Simulation summary

DFT-r2SCAN predicts that Pd2Pt5Al (space group I4/mmm) has a shear modulus of 72.7 GPa, a Young's modulus of 198 GPa, a Poisson ratio of 0.36, a density of 16.9 g/cm³, a hydrostatic bulk modulus of 234 GPa and a universal anisotropy index of 0.46.

DFT-r2SCAN gives LaFe4Sb12 (space group Im-3) a volume of 22.7 Å³/atom.

DFT-r2SCAN gives IrPtSn$_4$Sr$_2$ (space group Amm2) an elastic constant (C11) of 106 GPa, an elastic constant (C12) of 79.1 GPa, an elastic constant (C13) of 34.0 GPa, an elastic constant (C22) of 134 GPa, an elastic constant (C23) of 39.6 GPa and an elastic constant (C33) of 76.5 GPa.

DFT-r2SCAN gives La2Ni4ZnSb3 (space group P-4m2) a mean Bader basin volume (La) of 21.7 Å³, a mean Bader basin volume (Ni) of 15.4 Å³, a mean Bader basin volume (Zn) of 15.9 Å³ and a mean Bader basin volume (Sb) of 24.1 Å³.

DFT-r2SCAN gives LaMg$_{11}$Pd (space group C2/m) a nearest neighbours (Mg–Pd) of 2.80 Å, a nearest neighbours (Mg–Mg) of 2.84 Å and a nearest neighbours (La–Mg) of 3.56 Å.

DFT-r2SCAN gives hexagonal delafossite CuO$_2$Y a density of 5.00 g/cm³, an energy above competing phases of 20 meV/atom and a cohesive energy of 6.02 eV/atom.

r2SCAN+rVV10 gives tetragonal tantalum dioxide (100) on a rock-salt indium monotelluride (111) substrate a work of separation of 0.58 J/m², a shortest distance across of 2.17 Å and a contact potential of 0.36 eV.

r2SCAN with spin–orbit coupling gives CrHfW (space group Imma) a magnetic anisotropy constant of 1.41 MJ/m³ and a magnetic anisotropy energy of 0.44 meV per magnetic atom.

DFT-r2SCAN predicts that BeHgS$_2$ (space group P$\bar{4}$m2) has a bulk over shear modulus of 2.44, a longitudinal sound speed of 4.47 km/s, a transverse sound speed of 2.30 km/s, a mean sound speed of 2.58 km/s, a Debye temperature of 285 K and a minimum lattice thermal conductivity of 0.70 W/(m K).

r2SCAN with HSE06 band edges predicts that a Ca antisite on the Ge site (Ca$_\text{Ge}$) in ordered CaGe$_{0.5}$Si$_{0.5}$N$_2$ (space group I$\bar{4}$) has a transition level above valence band (-1/-2) of 2.02 eV and a transition level below conduction band (-1/-2) of 2.99 eV.

DFT-r2SCAN gives BiHf$_6$Pt (space group Pm$\bar{3}$) a plasma frequency of 2.31 eV, a rms Fermi velocity of 2.57 ×10⁵ m/s and a resistivity times mean free path of 26.9 ×10⁻¹⁶ Ω m².

r2SCAN+rVV10 predicts that trigonal tantalum hemicarbide (10$\bar{1}$0) on a hexagonal aluminum nitride (10$\bar{1}$0) substrate (remark: this method failed a lab check: work of separation) has a work of separation of 4.50 J/m².

DFT-r2SCAN gives CrRh$_3$Se$_4$ (space group P$\bar{4}$3m) a magnetic moment of 0.00 μB/atom.

DFT-r2SCAN predicts that AmCs$_2$F$_8$ (space group I4/mmm) has a formation energy of -2.83 eV/atom.

HSE06 with spin–orbit coupling predicts that electrons in GaMoO4F (space group P4/nmm) has a Seebeck coefficient at 600 K (doping 1e+18 per cm³) of -710 μV/K, a Seebeck coefficient at 600 K (doping 1e+19 per cm³) of -512 μV/K, a Seebeck coefficient at 600 K (doping 1e+20 per cm³) of -315 μV/K and a Seebeck coefficient at 600 K (doping 1e+21 per cm³) of -130 μV/K.

r2SCAN+D3(BJ) gives ordered Ga$_{0.2}$Al$_{0.8}$N (space group I$\bar{4}$) (at 2.5 GPa) a theoretical band gap of 4.02 eV.

PBEsol+DMFT at 600 K with a fixed double counting, paramagnetic predicts that Sc2Fe (space group P-1) (double counting: fixed, bands: pbesol, kelvin: 600) has a paramagnet's gap by DMFT of 0.0 eV, a mass enhancement by DMFT of 1.32, an electronic heat capacity coefficient γ by DMFT, per formula unit of 10.6 mJ/(mol K²), a paramagnet's largest lasting local moment along one axis by DMFT of 0.57 μB and a largest instantaneous local moment along one axis by DMFT of 1.89 μB.

DFT-r2SCAN gives Mg$_3$N$_8$Ta$_3$Ti (space group R$\bar{3}$m) a reflectance (450 nm) of 35 %, a reflectance (550 nm) of 29 %, a reflectance (633 nm) of 23 % and a reflectance (650 nm) of 22 %.

DFT-r2SCAN gives Ir$_5$W (space group Cmmm) an elastic constant (C11) of 601 GPa, an elastic constant (C12) of 264 GPa, an elastic constant (C13) of 249 GPa, an elastic constant (C22) of 596 GPa, an elastic constant (C23) of 241 GPa and an elastic constant (C33) of 603 GPa.

DFT-r2SCAN gives Tl2BaTa2O7 (space group I4/mmm) an electrons per atom (filled shells, Ta 5d) of 2.4, a band centre from the valence band top (filled shells, Ta 5d) of -3.95 eV, an electrons per atom (filled shells, O 2p) of 5.0 and a band centre from the valence band top (filled shells, O 2p) of -2.49 eV.

r2SCAN with spin–orbit coupling gives holes in ordered Mg$_{0.5}$Zn$_{0.5}$Se$_{0.5}$S$_{0.5}$ (space group P3m1) a Seebeck coefficient at 600 K (doping 1e+18 per cm³) of 644 μV/K, a Seebeck coefficient at 600 K (doping 1e+19 per cm³) of 447 μV/K, a Seebeck coefficient at 600 K (doping 1e+20 per cm³) of 260 μV/K and a Seebeck coefficient at 600 K (doping 1e+21 per cm³) of 116 μV/K.

r2SCAN+rVV10 gives GeSe$_3$Si (space group C2/m) (at 300 K) a median speed (heat carriers along the best direction) of 2.3 km/s and a median lifetime (heat carriers along the best direction) of 8.3 ps.

r2SCAN and r2SCAN+rVV10 gives tungsten oxytetrafluoride (space group I4) a largest Pockels coefficient of 9.41 pm/V, a largest n3r of 51.5 pm/V and a largest n3r over the permittivity along the field of 9.16 pm/V.

DFT-HSE06 gives BaCr$_2$S$_4$ (space group Pmmn) an electronic permittivity of 6.24, a refractive index of 2.50, a birefringence of 0.363, a reflectance below the gap of 0.184 and an electronic polarisability of 24.2 Å³ per formula unit.